First-principles data

Within DSH, Ba3UAgS6 [R-3c] is found to have a largest spin moment on one atom of 1.284 μB. Sr2CoO2Cl2 [I4/mmm] was studied in HSE06, where its largest spin moment on one atom equals 2.694 μB. Within HSE06, RbCuFeTe2 [I-4m2] (remark: not the ground state) is found to have a largest spin moment on one atom of 3.471 μB. vanadium dioxide (VO2) [I4_1/a] (at the lattice parameters of NbO2) was studied in r2SCAN (remark: doubtful: two programs disagree under PBEsol), where its largest spin moment on one atom equals 0.903 μB. CuAgCoBr4 [I-4] (ε_[110] = +1.5%, uniaxial) was studied in PBEsol, where its largest spin moment on one atom equals 2.282 μB, its energy relative to the unstrained cell equals 0.317 meV/atom and its uniaxial stress, positive in tension equals 0.259 GPa. DyCuOSe [P4/nmm] ((100)-plane biaxial strain: -2.25%) was studied in HSE06, where its largest spin moment on one atom equals 4.914 μB. Pb on the Ga site (Pb(Ga)) in chromium gallium carbide MAX phase [P6_3/mmc] (on 1 of 8 sublattice sites) was studied in r2SCAN, where its largest spin moment on one atom equals 2.062 μB. C12H11Cl3CoN6 [P-1] was studied in r2SCAN+SOC, where its largest spin moment on one atom equals 2.564 μB and its largest orbital moment on one atom, in size equals 0.088 μB.